DFT results

With r2SCAN+rVV10, we obtain for the 237Np Mössbauer spectrum of AgNpH₂Cl₈ [P1̄] a δIS (Np, rel. to NpAl₂) of -24 mm/s.
With r2SCAN+rVV10, we obtain for the 237Np Mössbauer spectrum of RbNpS₃ [Pm3̄m] a δIS (Np, rel. to NpAl₂) of -20 mm/s.